Calculated properties

Be7O6S (R3) | r2SCAN with spin-orbit coupling | VBM spin splitting (r2SCAN) 1 meV | CB-edge spin splitting Δc from r2SCAN 0.000 meV | coefficient of the k-linear term in the conduction-band-edge spin splitting calculated with r2SCAN 0.00 eV Å | proportion of Rashba-type spin texture at the CB edge calculated with r²SCAN 0.00 % | valley splitting at the valence band maximum (r2SCAN) 1 meV
SrLa2Mg (P4mm) | r2SCAN meta-GGA | La 5d orbital occupancy per atom 2.5 | occupied La 5d band center relative to the Fermi level -0.88 eV | La 4f orbital occupancy per atom 0.1 | occupied La 4f band center relative to the Fermi level -0.61 eV